DFT results

1T-Se2V [P-3m1], Te incorporated on the Se sublattice (Te_Se), 1 in 18 | TM (remark: doubtful) | N(E) within ~0.4 eV of EF: 0.627 states/eV per atom | spin polarisation in the vicinity of the Fermi level: 14.98 % | total spin moment per cell: 3.797 Bohr magnetons | largest on-site spin moment: 1.145 Bohr magnetons
BaLa4Si3O13 [P63] | HSE06 | ε∞: 3.37 | index of refraction: 1.83 | Δn: 0.025 | below-bandgap Fresnel reflectance: 0.087 | electronic polarizability volume: 32.0 Å³ per formula unit
BiOBr on MgAl2Se4 | r2SCAN+rVV10 with HSE06 band edges | conduction band offset of BiOBr with respect to MgAl2Se4: -1.602 eV
C3Cr2Ga3Ti4 [C2/c] | r²SCAN | atomic volume: 12.7 Å3/atom
Ca2V2O7(001) [P-1] on WSe2(0001) [P6_3/mmc] | r2SCAN+rVV10 with HSE06 band edges | valence band offset of Ca2V2O7 with respect to WSe2: -2.60 eV | conduction band offset of Ca2V2O7 with respect to WSe2: 0.498 eV
Br6Cs3Tl [P2_1/c] | r2SCAN+rVV10 | electric field gradient Vzz at Tl: 4.16 ×10²¹ V/m² | (Vxx − Vyy)/Vzz at the Tl site: 0.32
Au2Pd3Pt3 [C2/m] | r²SCAN | closest Pt–Pt contact distance: 2.67 Å | closest Pd–Pt contact distance: 2.78 Å | closest Pd–Au contact distance: 2.80 Å | closest Pd–Pd contact distance: 2.80 Å
RbBeCl3 [Cmc21], +1.6% uniaxial strain along [001] | PBEsol | strain energy per atom: 0.657 meV atom⁻¹ | longitudinal stress in uniaxial tension (+) or compression (−): 0.483 GPa